Compound	Space group	Theory	Remark	Result
monoclinic N8Si5Zr	Pm	PET-OMat-S (machine-learned potential)	-	conventional cell volume (Z = 1) 163.5 Å³
tetragonal AlAu2GaSe4	I-42m	LDA	-	conventional cell volume 376.7 Å³; number of formula units Z 2
hexagonal Cu3Ni2Zr	P6/mmm	LDA	-	conventional cell volume (Z = 1) 74.87 Å³; volume per atom 12.48 Å³
Ga6Se3S2	R-3m	PET-OMat-S (machine-learned potential)	-	conventional cell volume (hexagonal axes, 33 atoms) 689.2 Å³
orthorhombic HfO2	Pca2_1	SevenNet-l3i5 (machine-learned potential)	-	conventional cell volume 135.3 Å³; number of atoms in the cell 12
tetragonal S3W	P4/nmm	GGA-PBEsol	-	conventional cell volume 234.1 Å³; number of formula units Z 2; volume per atom 29.27 Å³
tetragonal O2SnZn	P4mm	SevenNet-0+D3(BJ) (machine-learned potential)	-	conventional cell volume 239.5 Å³; number of atoms in the cell 16
LaIr4B4	P42/n	GGA-PBEsol	-	conventional cell volume (Z = 2) 231.8 Å³; volume per atom 12.88 Å³
hexagonal Si2W	P6/mmm	GGA-PBE	-	conventional cell volume (Z = 1) 42.27 Å³; volume per atom 14.09 Å³
tetragonal HfNbO6Pb2	I4/mmm	CHGNet 0.3.0 (machine-learned potential)	-	conventional cell volume 282.9 Å³; number of atoms in the cell 20
trigonal As6Cu2Li7Lu3	P31m	r²SCAN	-	conventional cell volume 294.1 Å³; number of atoms in the cell 18
hexagonal Tl3Tm5	P6_3/mcm	r²SCAN	-	conventional cell volume (Z = 2) 440.3 Å³; volume per atom 27.52 Å³
antifluorite Be2C	-	r²SCAN	-	conventional cell volume 81.12 Å³; number of atoms in the cell 12
tetragonal CoGe2LaMn	P4/nmm	r²SCAN	-	conventional cell volume 184.9 Å³; number of atoms in the cell 10; volume per atom 18.49 Å³
NbWRh6	P-3m1	GGA-PBEsol	-	conventional cell volume (16 atoms) 224.4 Å³
orthorhombic Ca3CuRh	Pmmn	r²SCAN	-	conventional cell volume (Z = 2) 252.1 Å³; volume per atom 25.21 Å³
Si3CO8	C2	vdW-DF2	-	conventional cell volume 349.5 Å³; number of formula units Z 2
ScVWO7	P-1	r2SCAN+rVV10	-	conventional cell volume (20 atoms) 247.6 Å³
RbNaMgP2O7	Cmc21	r²SCAN	-	conventional cell volume (Z = 4) 740.6 Å³
monoclinic BiF5O3Zn3	P2_1/m	r2SCAN+rVV10	-	conventional cell volume (Z = 2) 286.6 Å³; volume per atom 11.94 Å³
MgHg5Se6	R3	MACE-MPA-0 (machine-learned potential)	-	conventional cell volume (hexagonal axes, Z = 3) 1093 Å³
LiO4Ti2 spinel	-	PBE+D3	-	conventional cell volume 584.6 Å³; number of formula units Z 8; volume per atom 10.44 Å³
AgVP2Se6	P1	r2SCAN+rVV10	-	conventional cell volume 234.5 Å³; number of atoms in the cell 10
orthorhombic MgTi	Cmme	PET-OMAD-S (machine-learned potential)	-	conventional cell volume 152.7 Å³; number of atoms in the cell 8
Zr5C4Sb	P63/mmc	GGA-PBEsol	-	conventional cell volume 291.4 Å³; number of formula units Z 2
Sc2ZrGa	Pnma	r²SCAN	-	conventional cell volume (16 atoms) 357.8 Å³
tetragonal CoFe3Mo3	I4mm	r²SCAN	-	conventional cell volume 185.9 Å³; number of atoms in the cell 14; volume per atom 13.28 Å³
tetragonal Br2FHPb2	P-4m2	PET-MAD-S 1.6 (machine-learned potential)	doubtful: it relaxed to a cell whose proportions differ from the given one's by over 8%	conventional cell volume (6 atoms) 133.4 Å³
triclinic C16H24Mn2N2O10	P-1	r2SCAN+rVV10	-	conventional cell volume (54 atoms) 473.6 Å³; volume per atom 8.770 Å³
tetragonal SbSiV	P4/nmm	mBEEF	-	conventional cell volume (Z = 2) 95.64 Å³; volume per atom 15.94 Å³
rhombohedral Ba2LuNbO6	R-3	HSE	-	conventional cell volume (hexagonal axes, 30 atoms) 440.4 Å³
Se	P3121	revPBE+D3(BJ)	-	conventional cell volume (3 atoms) 72.06 Å³